Calculated properties

[r²SCAN] Mn2Se3 in P-6m2, no. 187: conventional cell volume (Z = 1) = 114.1 Å³